First-principles data

According to r2SCAN+rVV10, a-Si0.78B0.14Ca0.08O0.293N1.038 (remark: a learned potential made the glass) has a vibrational entropy at 300 K of 1.31 k_B per atom and a zero-point energy of 111 meV/atom.